AgCd (I4₁/amd, tetragonal), using the AuAg cell parameters | r2SCAN meta-GGA | bulk resistivity at room temperature: 3 μΩ cm; vs measured: unstrained AgCd (Pm-3m): resistivity = 6.6 μΩ cm (298 K)